C₄H₉NaO₇ (P1̄, no. 2) was studied in HSE06, where its calculated Eg equals 4.5 eV.
amorphous Ge89Ti11 oxide was studied in r2SCAN+rVV10 (remark: a learned potential made the glass), where its Cahill-Pohl minimum thermal conductivity at room temperature equals 0.70 W/(m K), its Cahill–Pohl κ_min(T → ∞) equals 0.75 W/(m K), its P-wave velocity VP equals 3.86 km s⁻¹ and its shear wave velocity equals 2.26 km s⁻¹.